At the r²SCAN+rVV10 level, F2 O6 P2 Pt1 (No. 147) shows an in-plane (ab) hole effective mass of 7.5 m₀ and a c-axis hole effective mass of 23 m₀.